Crystal & Symmetry & Theory & Result \\
\hline
PdSrAs & #63 & optPBE-vdW & unit cell volume 292.6 Å³; number of formula units Z 4 \\
CuSiF$_{6}$ & #163 & SevenNet-0 (machine-learned potential) & unit cell volume 181.1 Å³; number of atoms in the cell 16 \\